At the PET-OMAD-S (machine-learned potential) level, AgZn2AlSe4 (space group I-42m, no. 121) shows a bulk modulus of 61 GPa.
At the r²SCAN+rVV10 level, RbScSe2 (space group P63/mmc) shows a quadrupole coupling size (Sc) of 1.52 MHz, a highest NQR line (Sc) of 0.325 MHz, a field gradient Vzz (Se) of -1.10 ×10²¹ V/m² and a field gradient's asymmetry (Se) of 0.00.
According to r2SCAN, CoNiPd4 (space group Cmmm, no. 65) has a colour CIELAB (L*) of 86, a colour CIELAB (a*) of -1, a colour CIELAB (b*) of 4 and a colour CIELAB (C*) of 4.
According to r2SCAN, K2Cr2NpS6 (space group C2/m) has an electrons per atom (filled shells, K 3p) of 6.0, a band centre from the valence band top (filled shells, K 3p) of -13.90 eV, an electrons per atom (filled shells, Cr 3d) of 4.6, a band centre from the valence band top (filled shells, Cr 3d) of -2.09 eV, an electrons per atom (filled shells, Np 6d) of 2.3 and an electrons per atom (filled shells, Np 5f) of 4.0.